Q: What does r2SCAN+rVV10 give for Nb3Te4 (10-10) deposited on Zr (0001)?
A: The work of interfacial separation is 2.05 J/m2, the minimum distance across the interface d_min is 2.59 angstrom and the contact potential difference Φ(Nb3Te4) − Φ(Zr) is 0.0157 eV.

Q: What does r2SCAN+rVV10 give for AsP3 [Cm] (remark: without LO-TO splitting)?
A: The highest optical phonon frequency at Γ is 499 cm-1.

Task: estimate the r2SCAN with HSE06 band edges result for a fluorine substitutional on selenium in Ta2Pt3Se8 [Pbam] (4h position, fractional coordinates 0.07, 0.37, 0.5, optimal growth conditions for forming this defect).
Answer: energy of formation for net charge +1 with the electron chemical potential at the VBM 1.54 eV and energy of formation for net charge -1 with the electron chemical potential at the VBM 3.27 eV

Q: What does r²SCAN give for FePdSi [P4/nmm]?
A: The resistivity–mean free path product along the worst axis is 46.5 ×10⁻¹⁶ Ω m² and the current spin polarisation P is 40 %.

Q: What does GGA-PBEsol give for MgCdZn2S4 [Amm2]?
A: The polycrystalline shear wave velocity is 2.504 km/s and the Debye characteristic temperature from elastic data is 301.9 K.

Q: What does r2SCAN+rVV10 give for Ba2Au3Si [Imm2]?
A: The ρ_calc is 9.04 g/cm³, the ΔE vs. competing phases is 30 meV per atom, the atomization energy per atom is 4.16 eV per atom and the density of states at the Fermi energy is 0.45 per eV per atom.

Q: What does r2SCAN+U give for GaV3O8 [Cm] (remark: the magnetic order is undecided)?
A: The maximum local magnetic moment is 0.86 μB, the spontaneous magnetization is 0.17 T and the E(lowest non-FM order) − E(FM) is 1 meV per magnetic atom.

Task: estimate the r²SCAN result for CmCoH6 [R-3m].
Answer: effective mass of electrons in the (001) plane 0.56 m0 and electron effective mass along the c axis 0.53 m0

Q: What does r²SCAN give for N on O's site next to a vacancy of O in HfSiO4 [I41/amd] (remark: the host may rearrange around N_O–v_O(+6); N_O–v_O(+6) may not be converged)?
A: The binding energy Eb for (N_O-V_O)^•••••• formed from N_O^•••• + V_O^•• (energy released on pairing) is -1.50 eV.

Task: estimate the r²SCAN result for SrIn2Sn6 [Cmmm].
Answer: L* 91, a* value -1, CIE 1976 b* coordinate 1 and CIE 1976 a,b chroma 1

Task: estimate the r²SCAN result for CrB-type HfAl.
Answer: C11 190 GPa, C12 69.5 GPa, C13 103 GPa, C22 252 GPa, C23 56.5 GPa and C33 221 GPa

Q: What does r²SCAN give for Hf2TaFe5B2 [P4/mbm]?
A: The N(EF) with SOC is 0.17 per eV per atom and the atomisation energy per atom including spin-orbit effects is 5.79 eV per atom.

Task: estimate the r²SCAN result for LaCrAl11 [C2/m].
Answer: Fermi-level DOS projected onto La 5d orbitals (per eV per La atom) 0.61, Fermi-level DOS projected onto La 4f orbitals (per eV per La atom) 0.13, Fermi-level DOS projected onto Cr 3d orbitals (per eV per Cr atom) 0.91 and Fermi-level DOS projected onto Al 3p orbitals (per eV per Al atom) 0.22

Q: What does r2SCAN + SOC give for holes in TiCoBi [F-43m] (remark: The undoped crystal's own electrons and holes change the coefficient by 10 μV/K or more up to 10¹⁹ per cm³ at 900 K, and the second set's often at heavier doping and lower temperature too. Those values hang on the gap, and on giving electrons and holes the same relaxation time. HSE06 gives these bands a gap of 1.10 eV)?
A: The thermopower S with 1e+18 carriers/cm³ at 300 K is 620 uV/K, the thermopower S with 1e+19 carriers/cm³ at 300 K is 423 uV/K, the thermopower S with 1e+20 carriers/cm³ at 300 K is 237 uV/K and the thermopower S with 1e+21 carriers/cm³ at 300 K is 118 uV/K.

Q: What does GGA-PBEsol give for Sc2PdAg [P4/mmm]?
A: The softest optical mode frequency at q = 0 (negative if unstable) is 88.93 cm-1.

Task: estimate the HSE06 + SOC result for electrons in the conduction band of Sc2SiO4(CO3) [P-1].
Answer: thermopower S with 1e+18 carriers/cm³ at 300 K -716 uV/K, thermopower S with 1e+19 carriers/cm³ at 300 K -518 uV/K, thermopower S with 1e+20 carriers/cm³ at 300 K -320 uV/K and thermopower S with 1e+21 carriers/cm³ at 300 K -127 uV/K